DFT results

[r2SCAN+rVV10] cesium hydride (space group #221): modulus of rigidity (G) = 12.3 GPa, Young's modulus = 29.2 GPa, lateral contraction ratio ν = 0.19, ρ = 4.17 g/cm3, bulk modulus = 15.7 GPa, A^U = 1.8; vs experiment: bulk modulus = 14.2 GPa (8-coordinate, high-pressure phase); CsH (rock salt, Fm-3m): density = 3.41 g/cm³ (X-ray density)
[r2SCAN meta-GGA] VW4Ir5 (space group #123): modulus of rigidity (G) = 194 GPa, Young's modulus = 490 GPa, lateral contraction ratio ν = 0.26, ρ = 19.8 g/cm3, bulk modulus = 343 GPa, A^U = 0.71
[r2SCAN+rVV10] ordered ZnTe0.75Se0.25 (space group #215): modulus of rigidity (G) = 26.0 GPa, Young's modulus = 67.5 GPa, lateral contraction ratio ν = 0.30, ρ = 5.63 g/cm3, bulk modulus = 55.3 GPa, A^U = 0.73
[r2SCAN meta-GGA] Na2Li2ZnTeO6 (space group #70): modulus of rigidity (G) = 43 GPa, Young's modulus = 107 GPa
[r2SCAN+rVV10] ordered CuIn0.5Ga0.5Te2 (space group #82): modulus of rigidity (G) = 24.4 GPa, Young's modulus = 63.8 GPa, lateral contraction ratio ν = 0.31, ρ = 6.02 g/cm3, bulk modulus = 54.8 GPa, A^U = 0.74
[r2SCAN meta-GGA] Zr3Pd2Si4 (space group #12): modulus of rigidity (G) = 67.0 GPa, Young's modulus = 176 GPa, lateral contraction ratio ν = 0.32, ρ = 6.64 g/cm3, bulk modulus = 158 GPa, A^U = 0.95
[r2SCAN meta-GGA] Ac2O2(O2) (space group #12): modulus of rigidity (G) = 48 GPa, Young's modulus = 125 GPa
[r2SCAN+rVV10] K4CdAs2 (space group #166): modulus of rigidity (G) = 8.0 GPa, Young's modulus = 20.7 GPa, lateral contraction ratio ν = 0.30, ρ = 2.64 g/cm3, bulk modulus = 16.9 GPa, A^U = 1.3
[r2SCAN+U] Y2ZnCrO6 (space group #2): modulus of rigidity (G) = 54.8 GPa, Young's modulus = 148 GPa, lateral contraction ratio ν = 0.35, ρ = 5.81 g/cm3, bulk modulus = 160 GPa, A^U = 1.9
[r2SCAN meta-GGA] Ti4CoNiP2 (space group Pm): modulus of rigidity (G) = 92.2 GPa, Young's modulus = 235 GPa, lateral contraction ratio ν = 0.28, ρ = 5.57 g/cm3, bulk modulus = 174 GPa, A^U = 0.61
[r2SCAN meta-GGA] Y2PtAg (space group #11): modulus of rigidity (G) = 25.8 GPa, Young's modulus = 70.5 GPa, lateral contraction ratio ν = 0.37, ρ = 8.59 g/cm3, bulk modulus = 86.8 GPa, A^U = 0.50
[r2SCAN+rVV10] Ca2ZnSbP (space group #11): modulus of rigidity (G) = 22.1 GPa, Young's modulus = 56.3 GPa, lateral contraction ratio ν = 0.27, ρ = 3.77 g/cm3, bulk modulus = 38.7 GPa, A^U = 1.9
[r2SCAN meta-GGA] Hf2TiGa (space group P4/mmm): modulus of rigidity (G) = 60.1 GPa, Young's modulus = 152 GPa, lateral contraction ratio ν = 0.26, ρ = 10.6 g/cm3, bulk modulus = 107 GPa, A^U = 0.90
[r2SCAN meta-GGA] PdPtS2 (space group Pmna): modulus of rigidity (G) = 28.5 GPa, Young's modulus = 79.6 GPa, lateral contraction ratio ν = 0.39, ρ = 8.09 g/cm3, bulk modulus = 117 GPa, A^U = 3.2
[r2SCAN meta-GGA] Mg2ZnSi2 (space group P-1): modulus of rigidity (G) = 24.5 GPa, Young's modulus = 65.6 GPa, lateral contraction ratio ν = 0.34, ρ = 3.17 g/cm3, bulk modulus = 63.9 GPa, A^U = 6.8
[r2SCAN meta-GGA] elpasolite-type (NH4)2NaGaF6: modulus of rigidity (G) = 18.1 GPa, Young's modulus = 47.9 GPa, lateral contraction ratio ν = 0.32, ρ = 2.66 g/cm3, bulk modulus = 44.7 GPa, A^U = 0.03